First-principles data

Calculations on Ba2MgAu4Ga3 in P-4m2, tetragonal with r2SCAN meta-GGA yield a unit cell volume (10 atoms) of 233.1 Å³.

Calculations on Nb3IrNi2 in P4/mmm, tetragonal with r2SCAN meta-GGA yield a unit cell volume (Z = 1) of 88.33 Å³ and a volume per atom of 14.72 Å³.

Calculations on ordered Mg0.5Cd0.5Te in I-42d, tetragonal with optB88-vdW yield a unit-cell volume of 557.7 Å³ and a number of atoms in the cell of 16.

Calculations on AlInGa6Te4Se4 in P1, triclinic with rev-vdW-DF2 yield a volume of the unit cell of 456.5 Å³, a number of formula units Z of 1 and a volume per atom of 28.53 Å³.

Calculations on Na4Au2CSe in Amm2, orthorhombic with PET-OMAD-S (machine-learned potential) yield a unit-cell volume (16 atoms) of 321.8 Å³.

Calculations on ordered Mg0.5Zn0.5Y2ScN in I4/mmm, tetragonal with HSE06 hybrid DFT yield a unit cell volume (20 atoms) of 416.7 Å³.

With r2SCAN meta-GGA, we obtain for NiAu4Cu3 in Pmmm, orthorhombic a unit cell volume (8 atoms) of 114.9 Å³.

With DFT (PBEsol), we obtain for Sr2WO4 in I4/mmm a unit-cell volume (Z = 2) of 193.3 Å³ and a volume per atom of 13.81 Å³.

Calculations on Li4AlTaO6 in Amm2, orthorhombic with SevenNet-0 (machine-learned potential) yield a conventional cell volume of 262.0 Å³ and a number of atoms in the cell of 24.

Calculations on Ti3IrCuIn3 in P-6, hexagonal with r2SCAN meta-GGA yield a unit cell volume of 140.5 Å³ and a number of atoms in the cell of 8.

With GFN1-xTB (tight binding), we obtain for Co3NiSi8 in C2/m, monoclinic a unit cell volume (24 atoms) of 333.3 Å³ and a volume per atom of 13.89 Å³.

Calculations on Hf2Ti2NbN5 in R-3m with r2SCAN meta-GGA yield a volume of the unit cell (hexagonal axes, Z = 3) of 319.2 Å³.